Calculated properties

LaSbF8 (#11), 121Sb Mössbauer spectrum / r2SCAN meta-GGA / isomer shift against InSb (Sb): 10.07 mm/s / quadrupole coupling (Sb): 2.63 mm/s / field gradient Vzz (Sb): -6.00 ×10²¹ V/m² / field gradient's asymmetry (Sb): 0.30
Bi12O16F5 (#2) / r2SCAN meta-GGA / net moment: 0.03 μB/atom
CrTiMoO6 (#102) / r2SCAN+SOC / spin magnetisation: 0.49 T
plutonium disilicide (#191) / DFT (PBEsol) (remark: not the ground state) / density of states within about 0.4 eV of the Fermi level: 1.985 states/eV per atom / spin polarisation near the Fermi level: 69.59 % / largest spin moment on one atom: 4.772 μB
MnCrTi(PO4)3 (R3c) / r2SCAN+U / mean on site force constant (Mn): 107 N/m / mean on site force constant (Cr): 396 N/m / mean on site force constant (Ti): 408 N/m / mean on site force constant (P): 998 N/m / mean on site force constant (O): 358 N/m
CaGe4O9 (#5) / PBEsol, with HSE06's band energies / acoustic phonons' share of the electrons' resistance, to the nearest 5%: 10 % / momentum relaxation time of electrons: 17 fs / electron mobility from full matrix elements, along the best axis: 90 cm²/(V s) / size of the Seebeck coefficient with 10¹⁸ electrons per cm³, by that model: 320 μV/K / electrons' density-of-states mass on HSE06's bands: 0.36 mₑ / weighted electron mobility, the mobility times the density-of-states mass to the power 3/2: 18 cm²/(V s)
ordered CaHf0.5Zr0.5P2 (#10) / AM05 (remark: doubtful: it includes the strain energy of another functional's geometry) / energy of formation: -1.26 eV/atom
CoPdAu2In (P3m1) / SCAN (remark: not the ground state) / net moment: 0.42 μB/atom
GeAs2Se4 (R-3m) / r2SCAN+rVV10 / energy above hull: 73 meV/atom / cohesive energy: 3.12 eV/atom / density: 5.63 g/cm³
WO3 (001) deposited on Ta3N5 (110) / r2SCAN+rVV10 / work of separation: 0.67 J/m² / shortest distance across: 2.15 Å / interface dipole: 0.43 eV
Sc2TaAg (P4/mmm) / r2SCAN meta-GGA / field gradient Vzz (Sc): -1.08 ×10²¹ V/m² / field gradient's asymmetry (Sc): 0.00 / quadrupole coupling size (Sc): 5.73 MHz / highest NQR line (Sc): 1.23 MHz / field gradient Vzz (Ta): 7.90 ×10²¹ V/m² / field gradient's asymmetry (Ta): 0.00
Ga2SbS4 (#87) / HSE06 hybrid DFT / bulk modulus: 16 GPa
Li2CuW2O8 (#2) / r2SCAN+U / energy above hull: 0.0 meV/atom / density: 6.85 g/cm³
Mn5Te8 (#164) / HSE06 hybrid DFT / calculated band gap: 0.00 eV
ZrCu2Zn (Fm-3m), (110) surface, ending in ZrCu2Zn over ZrCu2Zn / r2SCAN meta-GGA / work function: 3.99 eV
LaGe3N5 (#19) / r2SCAN meta-GGA / volume: 13.5 Å³/atom
In8IrO8 (#225) / r2SCAN meta-GGA / electrons per atom (filled shells, O 2p): 4.9 / band centre from the Fermi level (filled shells, O 2p): -3.60 eV
AuAl (#129), (110) facet / r2SCAN meta-GGA / surface energy: 0.49 J/m2
K2CuGa3Se6 (#15) / AM05 / energy of formation: -0.79 eV/atom
Pa-3 CuS2(110) on Fm-3m Li2Te(110), fit 2 / r2SCAN+rVV10 / shortest distance across: 2.35 Å / interface dipole: 1.12 eV
Cs3TlCo2F8 (#164) / r2SCAN+U / energy above hull: 86 meV/atom / density: 4.73 g/cm³ / formation energy with spin-orbit coupling: -2.490 eV/atom
Y3IrO (#63) / GAM / density of states within about 0.2 eV of the Fermi level: 0.707 states/eV per atom
BaAg2SnTeSe3 (P1) / HSE06 hybrid DFT / electronic permittivity: 7.15 / refractive index: 2.67 / birefringence: 0.301 / reflectance below the gap: 0.208 / electronic polarisability: 37.4 Å³ per formula unit
SrYMg2 (#123) / r2SCAN meta-GGA / unscreened plasma energy of free electrons: 3.40 eV / least unscreened plasma energy over polarisations: 3.13 eV / lowest plasmon: 10.24 eV / plasmonic quality −ε1/ε2 at 633 nm: 0.29 / sunlight absorbed by an opaque piece: 42 % / daylight through a 10 nm film: 40 %